First-principles data

Formula, Symmetry, Functional, Remark, Result, expt.
terbium thorium carbide TbThC, R3m, r2SCAN+D4, 4f moments left out; the magnetic order is undecided, largest atomic moment 0.09 μB; magnetisation 0.13 T; size of the spin polarisation at Fermi level 3 %, -
FeRhO3, R-3, r2SCAN+U, -, largest atomic moment 3.87 μB; magnetisation 0.00 T; lead of parallel spins over the best other order -23 meV per magnetic atom, -
MnNi₂ intermetallic, I4₁/amd, r2SCAN meta-GGA, the magnetic order is undecided, largest atomic moment 3.56 μB; magnetisation 1.646 T; size of the spin polarisation at Fermi level 35 %; lead of parallel spins over the best other order 2 meV per magnetic atom, -
ThHf2Co9, R-3m, r2SCAN meta-GGA, -, largest atomic moment 1.55 μB; magnetisation 0.74 T; size of the spin polarisation at Fermi level 48 %; lead of parallel spins over the best other order 29 meV per magnetic atom, -
strontium hafnium cobalt phosphide SrHf₂CoP₄, P2₁/m, r2SCAN meta-GGA, the magnetic order is undecided, largest atomic moment 0.47 μB; magnetisation 0.03 T; size of the spin polarisation at Fermi level 3 %; lead of parallel spins over the best other order 0.0 meV per magnetic atom, -
Gd1 N4 Nb1 Si1, Pnma, r2SCAN meta-GGA, the magnetic order is undecided, largest atomic moment 6.88 μB; magnetisation 0.00 T; lead of parallel spins over the best other order 0.0 meV per magnetic atom, -
C3 Cr6 Ga1 Li1 Mg1, P2/m, r2SCAN meta-GGA, -, largest atomic moment 1.95 μB; magnetisation 0.00 T; size of the spin polarisation at Fermi level 0.00 %, -
tin vanadium oxide SnV₂O₅, Pmmn, r2SCAN+U+rVV10, -, largest atomic moment 0.71 μB; magnetisation 0.00 T; lead of parallel spins over the best other order -7 meV per magnetic atom, -
La1 Mg1 O6 Ru1 Sr1, Pc, r2SCAN meta-GGA, -, largest atomic moment 1.55 μB; magnetisation 0.00 T; lead of parallel spins over the best other order -28 meV per magnetic atom, -
VFe₂Ni₉ intermetallic, P-3m1, r2SCAN meta-GGA, -, largest atomic moment 3.28 μB; magnetisation 0.94 T; size of the spin polarisation at Fermi level 60 %; lead of parallel spins over the best other order 11 meV per magnetic atom, -
B2 C1 Co2 La1, I4/mmm, r2SCAN+rVV10, -, largest atomic moment 1.19 μB; magnetisation 0.00 T; size of the spin polarisation at Fermi level 0.00 %; lead of parallel spins over the best other order -36.9 meV per magnetic atom, -
ordered Sr₀.₅Ca₀.₅ReO₃, Pmc2₁, HSE06 hybrid DFT, -, largest atomic moment 1.31 μB; magnetisation 0.00 T; lead of parallel spins over the best other order -356 meV per magnetic atom, -
calcium gadolinium lutetium oxide CaGdLuO₄, Pnma, r2SCAN meta-GGA, -, largest atomic moment 6.86 μB; magnetisation 0.00 T; lead of parallel spins over the best other order -2 meV per magnetic atom, -
iron rhodium silicide FeRh₄Si₂, R-3m, r2SCAN meta-GGA, the magnetic order is undecided, largest atomic moment 3.29 μB; magnetisation 0.52 T; size of the spin polarisation at Fermi level 2 %; lead of parallel spins over the best other order 2 meV per magnetic atom, -
Co₁₅Al₁₃ intermetallic, R-3, r2SCAN meta-GGA, the magnetic order is undecided, largest atomic moment 2.23 μB; magnetisation 0.00 T; size of the spin polarisation at Fermi level 0.00 %; lead of parallel spins over the best other order -4 meV per magnetic atom, -
Ti₃Ag₂Al₄ intermetallic, Cmmm, r2SCAN meta-GGA, the magnetic order is undecided, largest atomic moment 0.40 μB; magnetisation 0.08 T; size of the spin polarisation at Fermi level 13 %; lead of parallel spins over the best other order 0.0 meV per magnetic atom, -
Br2 Mn1 Pb1 S1, Cmcm, r2SCAN+U+rVV10, -, largest atomic moment 4.45 μB; magnetisation 0.00 T; lead of parallel spins over the best other order -12 meV per magnetic atom, -
F4 Fe1 Nb1 O2, Cmmm, r2SCAN+U+rVV10, -, largest atomic moment 4.07 μB; magnetisation 0.00 T; lead of parallel spins over the best other order -19 meV per magnetic atom, -
ordered Gd₃Ta₀.₂₅Nb₀.₇₅O₇, C2/m, r2SCAN meta-GGA, the magnetic order is undecided, largest atomic moment 6.87 μB; magnetisation 0.54 T; lead of parallel spins over the best other order -2 meV per magnetic atom, -
NiRh₆Ga₅ intermetallic, Immm, r2SCAN meta-GGA, -, largest atomic moment 1.04 μB; magnetisation 0.00 T; size of the spin polarisation at Fermi level 0.00 %; lead of parallel spins over the best other order -5 meV per magnetic atom, -
GaCrMoTe4, P3m1, r2SCAN+rVV10, the magnetic order is undecided, largest atomic moment 3.57 μB; magnetisation 0.06 T; size of the spin polarisation at Fermi level 83 %; lead of parallel spins over the best other order -67 meV per magnetic atom, -
HfNi5, F-43m, r2SCAN meta-GGA, -, largest atomic moment 0.66 μB; magnetisation 0.24 T; size of the spin polarisation at Fermi level 59 %; lead of parallel spins over the best other order 57 meV per magnetic atom, -
SnV6O12, R-3, r2SCAN+U, the magnetic order is undecided, largest atomic moment 1.36 μB; magnetisation 0.61 T; size of the spin polarisation at Fermi level 100 %; lead of parallel spins over the best other order 1 meV per magnetic atom, -
chromium molybdenum oxide CrMoO₃, R3c, r2SCAN+U, -, largest atomic moment 2.36 μB; magnetisation 0.00 T; lead of parallel spins over the best other order -87 meV per magnetic atom, -
Bi3 Ni2 O14 Sb3, C2, r2SCAN+U, -, largest atomic moment 1.72 μB; magnetisation 0.00 T; lead of parallel spins over the best other order -2 meV per magnetic atom, -
calcium chromium titanium oxide Ca₂CrTiO₆, P2₁/c, r2SCAN+U, the magnetic order is undecided, largest atomic moment 1.70 μB; magnetisation 0.22 T; lead of parallel spins over the best other order 0.0 meV per magnetic atom, -
Mn1 O6 Pb1 Te1, P312, r2SCAN+U, -, largest atomic moment 2.63 μB; magnetisation 0.00 T; lead of parallel spins over the best other order -4 meV per magnetic atom, -
Mo1 O8 P2 Sr1, C2/m, r2SCAN+U, -, largest atomic moment 1.11 μB; magnetisation 0.00 T; lead of parallel spins over the best other order -5 meV per magnetic atom, -
Mn2Al3, P4132, r2SCAN meta-GGA, -, largest atomic moment 2.67 μB; magnetisation 0.00 T; size of the spin polarisation at Fermi level 0.00 %; lead of parallel spins over the best other order -131 meV per magnetic atom, -
Er₃Ru₄Al₁₂ intermetallic, P6₃/mmc, r2SCAN meta-GGA, 4f moments left out; the magnetic order is undecided, largest atomic moment 0.05 μB; magnetisation 0.03 T; size of the spin polarisation at Fermi level 1 %, -
manganese oxide MnO, P6₃/mmc, r2SCAN+U, -, largest atomic moment 4.09 μB; magnetisation 0.00 T; lead of parallel spins over the best other order -89.6 meV per magnetic atom, MnO (Fm-3m): ordered moment = 4.79 μB (for Mn)
Cu4 K1 O12 P3, P-1, r2SCAN meta-GGA, -, largest atomic moment 0.71 μB; magnetisation 0.00 T; lead of parallel spins over the best other order -9 meV per magnetic atom, -